DFT results

* O5SrV2 (Pmmn): r2SCAN+U+rVV10 total magnetic moment per formula unit 0.00 μB
* Br2Cl4Cs2Mo (I4/mmm): HISS (remark: other calculations of this phase find no net moment) total magnetic moment per formula unit 2.00 μB
* γ-CMo (P-6m2): r²SCAN total magnetic moment per formula unit 0.00 μB
* AcAgCdSb2 (P3m1): r2SCAN+rVV10 total magnetic moment per formula unit 0.00 μB
* Se2Te (P3_1): r2SCAN+D4 total magnetic moment per formula unit 0.00 μB
* Cd2GeO6Si (R3): r²SCAN total magnetic moment per formula unit 0.00 μB
* Fe3Li5O8 (P2/m): PBE+U total magnetic moment per formula unit 0.00 μB
* AlFeMn (I4mm): WC total magnetic moment per formula unit 0.19 μB